monoclinic Mn(BF4)F (No. 15) by HSE06 hybrid DFT → largest unsigned sphere-projected magnetic moment among manganese sites 4.14 μB
RbSrCeCl6 (P-31c) by HSE06 hybrid DFT → largest unsigned sphere-projected magnetic moment among cerium sites 0.98 μB
orthorhombic CuMg14MnO16 (No. 47) by HSE06 hybrid DFT → largest unsigned sphere-projected magnetic moment among manganese sites 4.04 μB, largest unsigned sphere-projected magnetic moment among copper sites 0.63 μB
triclinic LaPdF6 (No. 2) by HSE06 hybrid DFT → largest unsigned sphere-projected magnetic moment among palladium sites 0.63 μB
tetragonal CaAgF4 (No. 140) by HSE06 hybrid DFT → largest unsigned sphere-projected magnetic moment among silver sites 0.63 μB
monoclinic Mn3O4F2 (No. 8) by HSE06 hybrid DFT → largest unsigned sphere-projected magnetic moment among manganese sites 3.35 μB
monoclinic CaMoF6 (No. 12) by HSE06 hybrid DFT → largest unsigned sphere-projected magnetic moment among molybdenum sites 1.10 μB
tetragonal Ce2Ti2O5S2 (No. 139) by HSE06 hybrid DFT → largest unsigned sphere-projected magnetic moment among cerium sites 0.95 μB
trigonal Ba3Al2MoO8 (No. 164) by HSE06 hybrid DFT → largest unsigned sphere-projected magnetic moment among molybdenum sites 1.11 μB
trigonal Cs2Cr(NO3)5 (No. 154) by HSE06 hybrid DFT → largest unsigned sphere-projected magnetic moment among chromium sites 2.47 μB
monoclinic LaYScTe3 (No. 11) by HSE06 hybrid DFT → largest unsigned sphere-projected magnetic moment among scandium sites 0.58 μB, largest unsigned sphere-projected magnetic moment among yttrium sites 0.18 μB
TlCdMnCl5 (C2/c) by HSE06 hybrid DFT → largest unsigned sphere-projected magnetic moment among manganese sites 4.34 μB
triclinic C18H8CuF4N2O4 (No. 2) by HSE06 hybrid DFT → largest unsigned sphere-projected magnetic moment among copper sites 0.73 μB
monoclinic SrV4O8 (No. 12) by HSE06 hybrid DFT → largest unsigned sphere-projected magnetic moment among vanadium sites 1.47 μB
orthorhombic La2Cu2O5 (No. 55) by HSE06 hybrid DFT → largest unsigned sphere-projected magnetic moment among copper sites 0.68 μB
triclinic Tl2AgVBr6 (No. 2) by HSE06 hybrid DFT → largest unsigned sphere-projected magnetic moment among vanadium sites 1.84 μB
blödite-type Na2Mn(SO4)2·4H2O by HSE06 hybrid DFT → largest unsigned sphere-projected magnetic moment among manganese sites 4.30 μB
cubic Ra2MnWO6 (No. 225) by HSE06 hybrid DFT → largest unsigned sphere-projected magnetic moment among manganese sites 4.31 μB
monoclinic Ba6IrSe2Br3 (No. 12) by HSE06 hybrid DFT → largest unsigned sphere-projected magnetic moment among iridium sites 0.14 μB
cubic LaPd3Rh4O12 (No. 204) by HSE06 hybrid DFT → largest unsigned sphere-projected magnetic moment among rhodium sites 0.34 μB
orthorhombic KNa4FeO4 (No. 61) by HSE06 hybrid DFT → largest unsigned sphere-projected magnetic moment among iron sites 3.73 μB, largest unsigned sphere-projected magnetic moment among oxygen sites 0.19 μB
monoclinic Ce2YSc3P6 (No. 12) by HSE06 hybrid DFT → largest unsigned sphere-projected magnetic moment among cerium sites 0.97 μB
tetragonal Na2BaCrO4 (No. 121) by HSE06 hybrid DFT → largest unsigned sphere-projected magnetic moment among chromium sites 1.55 μB
Ca2ZrWO6 (P21/c) by HSE06 hybrid DFT → largest unsigned sphere-projected magnetic moment among tungsten sites 0.88 μB